Calculated properties

Se vacancy in AgScSe2 (P-3m1) (in the growth that favours it most) was studied in r2SCAN with HSE06 band edges (remark: further charges may be stable), where its charge-state +2 formation energy (E_F at the VB maximum) equals 1.34 eV, its charge-state +1 formation energy (E_F at the VB maximum) equals 1.94 eV and its charge-state 0 formation energy (E_F at the VB maximum) equals 2.20 eV. Zr–P metallic glass (77 at.% Zr and 23 at.% P) was studied in DFT (r2SCAN) (remark: a learned potential made the glass), where its density equals 6.235 g/cc, its ⟨CN⟩ equals 11.853, its mean bond length equals 3.087 Å and its ΔE_f equals -0.659 eV/atom.